Calculated properties

Within HSE, Br₅K₂Rh (Cmcm) is found to have a theoretical bandgap of 1.92 eV.

Within r²SCAN, C₅Nb₆O (C2/m) is found to have a ħω_p of 4.40 eV, a r.m.s. Fermi speed of 4.38 ×10⁵ m/s, a figure of merit ρ_0λ of 12.0 ×10⁻¹⁶ Ω m², a minimum plasma frequency of 3.73 eV, a ħω_p (max) of 5.26 eV and a ρλ product along the best axis of 8.56 ×10⁻¹⁶ Ω m².

Ag₄RuSc₅ (P4/mmm) was studied in r²SCAN, where its V_zz at the Ru nucleus equals 4.48 ×10²¹ V/m², its (V_xx − V_yy)/V_zz at the Ru site equals 0.00, its Ru quadrupolar coupling constant C_Q (absolute value) equals 49.8 MHz and its highest-frequency Ru NQR line equals 15.0 MHz.

A neutral vacant strontium site (VSr) in B₆MnO₁₈Sr₆Y (P1̄) (site 2i at 0.27 0.65 0.16, Sr-rich) was studied in r²SCAN+U, where its ΔM_tot equals -2 μB.

Within r²SCAN, O₃SbY₃ (C2/m) is found to have a hole effective mass along the b axis of 0.12 m_e, an effective mass of holes at an angle of 14° to [101] of 2.3 m_e and an effective mass of holes at an angle of 7° to [101̄] of 8.0 m_e.

Within optB86b-vdW, AgAlSeTe (I2₁2₁2₁) is found to have a theoretical bandgap of 1.08 eV.

Within r²SCAN+rVV10, Cs₂Se₃ (Cmc2₁) is found to have a pressure dependence ∂ν_i/∂P of the highest-frequency vibration of -0.3 cm-1/GPa, a Grüneisen constant of the highest-frequency vibration of -0.02, a lowest Grüneisen parameter among modes from 50 cm-1 upward of -0.2 and a K of 14 GPa.

Ge₂NRu₂Sr₂ (100) (C2/m) (N-terminated, with Sr beneath and, on the other side, Sr-terminated, with RuGe beneath) was studied in r²SCAN, where its averaged surface energy E_surf equals 1.20 J/m² and its isotropic part of the mean tensile surface stress equals 0.4 N/m.

Within r²SCAN+rVV10, Cl₉Cs₂RbSb₂ (P3̄m1) is found to have a Sb 5p orbital occupancy per atom of 2.0, a Cl 3p orbital occupancy per atom of 5.5 and a band center ε_3p − E_VBM of occupied Cl states of -3.01 eV.

Within HSE, Ta₂V₃ (Fmmm) is found to have a minimum optical phonon frequency ω_min at the Γ point (imaginary modes negative) of 47.89 cm^-1.

Within r²SCAN, YInAl2 (P4/mmm) is found to have an average imaginary part of the interband relative permittivity (800–2500 nm) of 15.

Within HSE, B₂NiY (Amm2) (at 6 GPa) is found to have a theoretical bandgap of 0.00 eV.